Simulation summary

(10-1) Nb12WO33 surface (C2), O-terminated, with a half-occupied layer of Nb, a half-occupied layer of O, O (out of 3 O), a half-occupied layer of Nb, 2 O (out of 3 O), a half-occupied layer of O, a half-occupied layer of Nb and O beneath by DFT (r2SCAN) → outward relaxation of surface O atoms relative to the slab center 0.23 Å
(001) T′-La2CuO4 surface, terminated by a half-occupied layer of CuO2, with La beneath by DFT (r2SCAN) → outward relaxation of surface Cu atoms relative to the slab center -0.04 Å, outward relaxation of surface O atoms relative to the slab center -0.35 Å
NdPt2 (Fd-3m), (100) surface, ending in half a plane of Nd over 2 Pt by DFT (r2SCAN) → outward relaxation of surface Nd atoms relative to the slab center -0.22 Å
(-111) PtB2S4O16 surface (P-1), terminated by O (out of BO), with O, B (out of BO) and 4 O beneath by r²SCAN+rVV10 → outward relaxation of surface O atoms relative to the slab center -0.54 Å
AgAlSe2 (R-3m), (01-15) surface, ending in half a plane of Ag over Se by DFT (r2SCAN) → outward relaxation of surface Ag atoms relative to the slab center -1.54 Å
(11-1) K2RuCl6 surface (C2/m), KCl2-terminated, with Cl beneath by r²SCAN+rVV10 → outward relaxation of surface Cl atoms relative to the slab center 0.02 Å, outward relaxation of surface K atoms relative to the slab center -0.25 Å
(14-50) La3Pt4 surface (R-3), Pt-terminated, with La beneath by DFT (r2SCAN) → outward relaxation of surface Pt atoms relative to the slab center -0.30 Å
(001) CaLa2PtO6 surface (P21/c), terminated by a half-occupied layer of La, with O beneath by DFT (r2SCAN) → outward relaxation of surface La atoms relative to the slab center -0.37 Å
(010) BaAu2GeSe4 surface (I222), terminated by 2 Se, with BaAu2Ge beneath by r²SCAN+rVV10 → outward relaxation of surface Se atoms relative to the slab center 0.07 Å
Ag2SO3 (P21/c), (010) surface, ending in Ag over Ag and O by DFT (r2SCAN) → outward relaxation of surface Ag atoms relative to the slab center -0.84 Å
(010) Cd(H2PO3)2·H2O surface (P-1), H-terminated, with O beneath by r²SCAN+rVV10 → outward relaxation of surface H atoms relative to the slab center 0.09 Å
CoAs2 (P21/c), (001) surface, ending in As over As and Co by DFT (r2SCAN) → outward relaxation of surface As atoms relative to the slab center -0.29 Å